Q: What does r2SCAN give for AlNb6V (Cmmm)?
A: The imaginary part of the interband dielectric function at 3 eV is 18 and the imaginary part of the interband dielectric function at 5 eV is 13.

Q: What does HSE06 give for Cd2Hg2Te5Zn (Cm)?
A: The conduction-band effective mass is 0.06 m0.

Q: What does r2SCAN give for AlMg8 (I4/mmm)?
A: The bulk elastic modulus is 43 GPa.

Q: What does r2SCAN with HSE06 band edges give for a N-for-O substitution (N_O) in B6HfO18Sr7 (R-3) (on the 18f position with (x, y, z) = (0.04, 0.16, 0.38))?
A: The no-phonon line energy for electron trapping by the defect in charge state 0 is 3.79 eV, the lattice reorganization energy λ (e⁻ capture, initial q = 0) is 1.24 eV, the mean phonon energy ħω for electron capture at q = 0 is 76 meV, the lower bound on the Huang–Rhys factor S for electron capture in charge state 0 is 16.3, the classical barrier for electron capture by multiphonon emission at a center of charge 0 is 1.31 eV and the emission peak energy for radiative electron capture in charge state 0 is 2.55 eV.

Q: What does r2SCAN give for Al4RuSi2Tb2 (I4/mmm)?
A: The cell volume per atom is 18.8 A^3/atom.

Q: What does r2SCAN with HSE06 band edges give for a La-for-Sr substitution (La_Sr) in O9Si3SnSr (P-6c2) (growth conditions giving the lowest defect formation energy) (remark: further charges may be stable)?
A: The formation energy for EF in the middle of the band gap is 0.03 eV.

Task: estimate the r2SCAN result for Sr2Ir3PtAs4 (P-4m2).
Answer: DOS at EF with SOC 0.50 per eV per atom

Task: estimate the revTPSS result for Ir3RuSc4 (Im-3m).
Answer: near-Fermi-level density of states (DOS, window half-width ≈ 0.4 eV) 0.313 states/eV per atom